Simulation summary

Compound, Space group, Functional, Plasma frequency [eV], Rms Fermi velocity [×10⁵ m/s], Resistivity times mean free path [×10⁻¹⁶ Ω m²], Lowest plasma frequency [eV], Highest plasma frequency [eV], Resistivity times mean free path along best axis [×10⁻¹⁶ Ω m²]
LaPtGe₃, "I4mm, no. 107", DFT (r2SCAN), 4.67, 8.34, 19.5, 3.01, 5.31, 15.4